Calculated properties

[r2SCAN+U] tetragonal MnOF in P4_12_12: field gradient Vzz (Mn) = 0.69 ×10²¹ V/m², field gradient's asymmetry (Mn) = 0.31, quadrupole coupling size (Mn) = 5.50 MHz, highest NQR line (Mn) = 1.62 MHz, field gradient Vzz (O) = -11.3 ×10²¹ V/m², field gradient's asymmetry (O) = 0.12
[r2SCAN meta-GGA] ZrNi5Al2 in I4/mmm: field gradient Vzz (Zr) = -0.88 ×10²¹ V/m², field gradient's asymmetry (Zr) = 0.00, quadrupole coupling size (Zr) = 3.73 MHz, highest NQR line (Zr) = 1.12 MHz, field gradient Vzz (Al) = -0.10 ×10²¹ V/m², field gradient's asymmetry (Al) = 0.00
[r2SCAN meta-GGA] rhombohedral CaMg2Rh3O8 in R3m: field gradient Vzz (Ca) = 1.06 ×10²¹ V/m², field gradient's asymmetry (Ca) = 0.00, quadrupole coupling size (Ca) = 1.04 MHz, highest NQR line (Ca) = 0.224 MHz
[r2SCAN meta-GGA] orthorhombic Eu2Co2GeC in Immm: field gradient Vzz (Eu) = 13.9 ×10²¹ V/m², field gradient's asymmetry (Eu) = 0.56, quadrupole coupling size (Eu) = 303 MHz, highest NQR line (Eu) = 86.3 MHz, field gradient Vzz (Co) = 3.80 ×10²¹ V/m², field gradient's asymmetry (Co) = 0.70
[r2SCAN+rVV10] monoclinic CaBi3S6 in P2_1/m: field gradient Vzz (Ca) = 0.64 ×10²¹ V/m², field gradient's asymmetry (Ca) = 0.80, quadrupole coupling size (Ca) = 0.629 MHz, highest NQR line (Ca) = 0.126 MHz
[r2SCAN+rVV10] Sn4SbSeS2 in P2/m: field gradient Vzz (Sb) = 3.52 ×10²¹ V/m², field gradient's asymmetry (Sb) = 0.09, quadrupole coupling size (Sb) = 46.3 MHz, highest NQR line (Sb) = 13.9 MHz, field gradient Vzz (Se) = 3.71 ×10²¹ V/m², field gradient's asymmetry (Se) = 0.58
[r2SCAN+rVV10] SrTh2Se5 in P21/c: field gradient Vzz (Sr) = 3.73 ×10²¹ V/m², field gradient's asymmetry (Sr) = 0.78, quadrupole coupling size (Sr) = 27.5 MHz, highest NQR line (Sr) = 4.35 MHz
[r2SCAN meta-GGA] trigonal CaPd(PO4)2 in P-3: field gradient Vzz (Ca) = 0.63 ×10²¹ V/m², field gradient's asymmetry (Ca) = 0.00, quadrupole coupling size (Ca) = 0.624 MHz, highest NQR line (Ca) = 0.134 MHz, field gradient Vzz (P) = -2.56 ×10²¹ V/m², field gradient's asymmetry (P) = 0.00
[r2SCAN meta-GGA] tetragonal YVGe in P4/nmm: field gradient Vzz (Ge) = 1.61 ×10²¹ V/m², field gradient's asymmetry (Ge) = 0.00, quadrupole coupling size (Ge) = 7.65 MHz, highest NQR line (Ge) = 1.27 MHz
[r2SCAN+U] monoclinic Tl2CeInCl6 in P2_1/c: field gradient Vzz (Tl) = 4.36 ×10²¹ V/m², field gradient's asymmetry (Tl) = 0.32, field gradient Vzz (In) = -1.79 ×10²¹ V/m², field gradient's asymmetry (In) = 0.96, quadrupole coupling size (In) = 33.4 MHz, highest NQR line (In) = 5.12 MHz
[r2SCAN+rVV10] monoclinic CdInBr2F in P2_1/m: field gradient Vzz (F) = 2.29 ×10²¹ V/m², field gradient's asymmetry (F) = 0.52
[r2SCAN meta-GGA] orthorhombic CaYAl6 in Pmm2: field gradient Vzz (Ca) = -0.58 ×10²¹ V/m², field gradient's asymmetry (Ca) = 0.20, quadrupole coupling size (Ca) = 0.571 MHz, highest NQR line (Ca) = 0.122 MHz, field gradient Vzz (Y) = 1.29 ×10²¹ V/m², field gradient's asymmetry (Y) = 0.28
[r2SCAN meta-GGA] monoclinic RbFeTaSe3 in P2_1/m: field gradient Vzz (Ta) = -6.60 ×10²¹ V/m², field gradient's asymmetry (Ta) = 0.10, quadrupole coupling size (Ta) = 506 MHz, highest NQR line (Ta) = 108 MHz
[r2SCAN meta-GGA] orthorhombic Hf3Cu2Zn9 in Immm: field gradient Vzz (Cu) = -1.36 ×10²¹ V/m², field gradient's asymmetry (Cu) = 0.16, quadrupole coupling size (Cu) = 7.23 MHz, highest NQR line (Cu) = 3.63 MHz
[r2SCAN+U] Zn2NiPaO6 in C2/c: field gradient Vzz (Zn) = -1.85 ×10²¹ V/m², field gradient's asymmetry (Zn) = 0.76, quadrupole coupling size (Zn) = 5.46 MHz, highest NQR line (Zn) = 1.50 MHz, field gradient Vzz (Ni) = 4.65 ×10²¹ V/m², field gradient's asymmetry (Ni) = 0.09
[r2SCAN meta-GGA] Au6In3Al in P21/m: field gradient Vzz (Al) = -1.11 ×10²¹ V/m², field gradient's asymmetry (Al) = 0.52, quadrupole coupling size (Al) = 3.94 MHz, highest NQR line (Al) = 1.13 MHz
[r2SCAN meta-GGA] rhombohedral Sc2GeAs in R-3m: field gradient Vzz (Sc) = -0.45 ×10²¹ V/m², field gradient's asymmetry (Sc) = 0.00, quadrupole coupling size (Sc) = 2.40 MHz, highest NQR line (Sc) = 0.514 MHz, field gradient Vzz (Ge) = -13.3 ×10²¹ V/m², field gradient's asymmetry (Ge) = 0.00
[r2SCAN meta-GGA] tetragonal CsAgF3 in I4/mcm: field gradient Vzz (Cs) = -0.28 ×10²¹ V/m², field gradient's asymmetry (Cs) = 0.00, quadrupole coupling size (Cs) = 0.023 MHz, highest NQR line (Cs) = 0.005 MHz, field gradient Vzz (Ag) = -10.8 ×10²¹ V/m², field gradient's asymmetry (Ag) = 0.19
[r2SCAN meta-GGA] monoclinic Sr3Al2Ge4 in C2/m: field gradient Vzz (Al) = 0.39 ×10²¹ V/m², field gradient's asymmetry (Al) = 0.39, quadrupole coupling size (Al) = 1.39 MHz, highest NQR line (Al) = 0.404 MHz
[r2SCAN meta-GGA] hexagonal Y2O2Te in P6_3/mmc: field gradient Vzz (Y) = -2.01 ×10²¹ V/m², field gradient's asymmetry (Y) = 0.00, field gradient Vzz (O) = -2.20 ×10²¹ V/m², field gradient's asymmetry (O) = 0.00, quadrupole coupling size (O) = 1.36 MHz, highest NQR line (O) = 0.408 MHz
[r2SCAN meta-GGA] rhombohedral LaCoSi2 in R-3m: field gradient Vzz (La) = -1.17 ×10²¹ V/m², field gradient's asymmetry (La) = 0.00, quadrupole coupling size (La) = 5.82 MHz, highest NQR line (La) = 1.25 MHz, field gradient Vzz (Co) = 1.60 ×10²¹ V/m², field gradient's asymmetry (Co) = 0.00
[r2SCAN+rVV10] monoclinic RhSnTe4 in C2/m: field gradient Vzz (Rh) = -2.03 ×10²¹ V/m², field gradient's asymmetry (Rh) = 0.70, field gradient Vzz (Sn) = -6.19 ×10²¹ V/m², field gradient's asymmetry (Sn) = 0.28
[r2SCAN+rVV10] UH12C8O6 in P-1: field gradient Vzz (U) = 95.2 ×10²¹ V/m², field gradient's asymmetry (U) = 0.32
[r2SCAN meta-GGA] tetragonal YPdB4 in I4/mmm: field gradient Vzz (Pd) = 3.86 ×10²¹ V/m², field gradient's asymmetry (Pd) = 0.26, quadrupole coupling size (Pd) = 61.6 MHz, highest NQR line (Pd) = 18.2 MHz